According to RPBE, the (0001) facet of TiNb<sub>4</sub>Se<sub>8</sub> [P6<sub>3</sub>/mmc] (slab: large) has a ΔE_H (RPBE) of -0.34 eV.